Simulation summary

Q: What does r²SCAN give for Al1 O5 Sc1 Sr2 (Cmc2₁) (temp. 300 K)?
A: The 50% thermal conductivity accumulation frequency at 100 nm grain size is 105 1/cm and the 90% thermal conductivity accumulation frequency at 100 nm grain size is 350 1/cm.